BiSbTe3 (P2/m) was studied in r2SCAN+rVV10, where its volume equals 34.0 Å^3/atom.
Within r2SCAN+rVV10, rhombohedral CsMg4P3 (R-3m) is found to have a density ρ of 2.71 g/cc, an E_compound − E_competing phases of 34 meV/atom and an E_coh per atom of 3.11 eV per atom.
Within r2SCAN, Zr6FeZn5 (Immm) is found to have an average atomic basin volume of zirconium from Bader analysis of 16.4 Å^3, an average atomic basin volume of iron from Bader analysis of 20.1 Å^3 and an average atomic basin volume of zinc from Bader analysis of 19.7 Å^3.
Within r2SCAN, tetragonal ordered Ta0.875Nb0.125 (I4/mmm) is found to have a principal component of the electric field gradient at the niobium site of 0.04 ×10²¹ V/m².
rhombohedral V2WRu9 (R3m) was studied in r2SCAN, where its dNN(V–Ru) equals 2.60 Å, its shortest Ru–Ru bond length equals 2.63 Å and its dNN(W–Ru) equals 2.64 Å.
Within r2SCAN+U, cubic RbNi2F6 (Fd-3m) is found to have a L* (CIELAB colour) of 15, a color coordinate a* of -3, a b* value of -15 and a CIELAB chroma C* of 16.
Within r2SCAN+U, SrNiHf2O6 (P212121) is found to have a density ρ of 7.77 g/cc and an E_compound − E_competing phases of 65 meV/atom.
A dilute Mn solute in D0a Cu3Al was studied in r2SCAN (remark: it replaces Al), where its dissolution enthalpy under solute-saturated conditions equals 0.27 eV, its ΔV on adding the solute equals 1.0 Å³ per solute atom and its impurity magnetic moment equals 3.9 μB.
Within HSE06, diffusion of interstitial Fe in Si3N4 (trisilicon tetranitride) (β-phase, q=0, unpaired electrons: 2) (remark: this method missed its lab check) is found to have a migration barrier along [0 0 1] of 0.40 eV.
hexagonal La3AuSnSe7 (P6_3) was studied in HSE06, where its calculated minimum direct band gap equals 2.18 eV, its calculated SOC-corrected band gap equals 2.08 eV and its calculated minimum direct band gap with spin-orbit coupling equals 2.11 eV.
tetragonal Sr2CuO2IBr (I4mm) was studied in r2SCAN+rVV10, where its total magnetic moment per atom equals 0.00 μ_B/atom.
monoclinic La2O2(SeO3) (Pc) was studied in r2SCAN (remark: without LO-TO splitting), where its highest-frequency Γ mode without LO–TO splitting equals 820 cm^-1.